Formula  Symmetry  System  Functional  Remark  Single-atom aluminum binding energy in the host [eV]
ordered ZnTe₀.₂₅Se₀.₇₅  R3m  interstitial Al (Alᵢ)  r2SCAN+rVV10  with the framework broken  -3.78